Calculated properties

NbCo$_{4}$Cu in F$\bar{4}$3m, #216
functional: r2SCAN
unit cell volume: 291.8 Å³
number of atoms in the cell: 24
volume per atom: 12.16 Å³

LaAuSb$_{2}$ in P4/nmm, #129
functional: B3LYP
cell volume V (8 atoms): 222.5 Å³